| Compound | Symmetry | Functional | Result |
|---|---|---|---|
| hexagonal WSi2 | No. 191 | MACE-MPA-0 (machine-learned potential) | cell volume V (Z = 1) 41.30 Å³; volume per atom 13.77 Å³ |
| triclinic C6H7FO3 | No. 1 | r2SCAN+D3(BJ) | cell volume V 137.4 Å³; number of formula units Z 1; volume per atom 8.084 Å³ |